| compound | symmetry | case | functional | result |
|---|---|---|---|---|
| P63/mmc Hf2S(0001) on P63/mmc AgAlO2(10-10) | - | - | r2SCAN+rVV10 | shortest distance across 2.17 Å; interface dipole 0.44 eV |
| Ba2MnNbO6 | I4/mmm | - | r2SCAN+U and HSE06 | highest polar longitudinal frequency 735 cm-1 |
| ordered Cs0.6Rb0.4I | C2/m, #12 | (100) surface, 22.9 Å film | DFT (r2SCAN) | surface electron affinity 1.5 eV |
| C12H12CdN12 | P-1, #2 | - | r2SCAN+rVV10 shifted to the HSE06 gap | onset of direct absorption at 1 per μm 5.78 eV; calculated onset above band gap 0.07 eV; onset of direct absorption at 10 per μm 6.46 eV; direct absorption at 589 nm 0.00 per μm; efficiency of an ideal solar cell 0.5 μm thick by direct absorption 0.0 % |
| HfCoP | P-62m, #189 | - | DFT (r2SCAN) | density 11.01 g/cm³; mean distance to the nearest neighbour 2.433 Å; lattice constant a 6.195 Å; lattice constant c 3.656 Å; mean distance from the Hf site to its 15 nearest neighbours 2.870 Å |
| TlCu2RuCl8 | P-1, #2 | - | r2SCAN+rVV10 | net magnetic moment 0.0 μB per atom |
| indium tellurate | P321, #150 | at 300 K | DFT (r2SCAN) | frequency below which heat is carried (50%) 53 cm-1; frequency below which heat is carried (90%) 118 cm-1 |
| Sr2Ga2S5 | Pbca, #61 | - | r2SCAN shifted to the HSE06 gap | onset of direct absorption at 1 per μm 3.81 eV; calculated onset above band gap 0.09 eV; onset of direct absorption at 10 per μm 4.38 eV; direct absorption at 589 nm 0.00 per μm; efficiency of an ideal solar cell 0.5 μm thick by direct absorption 0.3 % |